Task: estimate the MACE-MPA-0 (machine-learned potential) result for Nb$_{5}$Ta$_{3}$ (R32).
Answer: cell volume V (hexagonal axes) 449.6 Å³, number of atoms in the cell 24 and volume per atom 18.73 Å³

Task: estimate the PBE result for HgBa$_{2}$B$_{2}$O$_{6}$ (R-3m).
Answer: cell volume V (hexagonal axes) 483.6 Å³ and number of formula units Z 3